{"formula": "orthorhombic NdNiGa2", "sg": "Cmmm", "case": "(010) slab, top layer Ga, then Nd", "xc": "r2SCAN", "tensile surface stress averaged over directions [N/m]": 1.2}
{"formula": "tetragonal Ti2Mn5AlB2", "sg": "P4/mbm", "xc": "r2SCAN", "plasma frequency [eV]": 2.45, "rms Fermi velocity [×10⁵ m/s]": 2.30, "resistivity times mean free path [×10⁻¹⁶ Ω m²]": 23.4, "lowest plasma frequency [eV]": 1.35, "highest plasma frequency [eV]": 3.78, "resistivity times mean free path along best axis [×10⁻¹⁶ Ω m²]": 11.1}